cubic Ba2 Eu1 Nb1 O6 (Fm-3m, cubic) by r2SCAN -> volume 15.6 Å³/atom
C2H12ClNNa2O8P2 (P21/m) by r²SCAN+rVV10 -> energy above hull 76 meV/atom, cohesive energy 4.16 eV/atom, density 1.93 g/cm³
Mg2ZnWO6 (R3) by r2SCAN -> cohesive energy with spin-orbit coupling 5.43 eV/atom
Ta2CdBr6 (C2/m) by r²SCAN+D3(BJ) -> volume 25.4 Å³/atom
triclinic N6 Sr5 Ti2 (P-1, triclinic) by r2SCAN -> formation energy -1.30 eV/atom
triclinic Fe1 Mo1 O7 V1 (P-1, triclinic) by r²SCAN+U -> isochoric specific heat at 298 K 0.580 J/(g K)
trigonal Cs2 S9 Sc6(0001) surface (P-31m, trigonal) by r²SCAN+rVV10 -> surface energy 0.35 J/m2
orthorhombic Cs2 Mn4 S1 Se3 (Amm2, orthorhombic) by PBEsol (remark: not the ground state) -> lowest optical phonon at the zone centre (negative if imaginary) 60.06 cm⁻¹
triclinic Ag2 Au1 F6 Zn1 (P-1, triclinic) by r2SCAN -> field gradient Vzz (Ag) -8.48 ×10²¹ V/m², field gradient Vzz (Zn) -6.57 ×10²¹ V/m², field gradient's asymmetry (Zn) 0.20, quadrupole coupling size (Zn) 19.4 MHz, highest NQR line (Zn) 5.77 MHz
Ca3SnS4 (P4/mmm) by r2SCAN -> electron density of states mass 0.58 m_e, effective density of conduction states at 300 K 1.1e+19 per cm³, distance to the next conduction band 0.88 eV, hole mass 0.12 m_e, hole density of states mass 0.54 m_e, effective density of valence states at 300 K 9.9e+18 per cm³
orthorhombic C2 O1 Sc6 (Pnnm, orthorhombic) by r2SCAN -> resistivity times mean free path along worst axis 74.9 ×10⁻¹⁶ Ω m², spin polarisation of current 74 %
monoclinic HfO2, Sr-Sr pair (Sr_{Hf}–Sr_{Hf}) by PBE0 (remark: the host may rearrange around Sr_Hf–Sr_Hf(-2); the host may rearrange around Sr_Hf(0)) -> binding energy (positive if they attract) (Sr_Hf(-2) + Sr_Hf(0) → Sr_Hf–Sr_Hf(-2)) 1.25 eV